Computed values

Calculations on Y2MnPt4Ga3 (P-4m2, No. 115) with r2SCAN yield a density of states at the Fermi level of 0.49 per eV per atom.
With r2SCAN, we obtain for La2CoAu (Amm2, No. 38) a density of states at the Fermi level of 0.63 per eV per atom.
With r2SCAN, we obtain for Nb3W4Cr (P4/mmm, No. 123) a density of states at the Fermi level of 0.47 per eV per atom.
With r2SCAN, we obtain for Ni2Ru (C2/m, No. 12) a density of states at the Fermi level of 1.10 per eV per atom.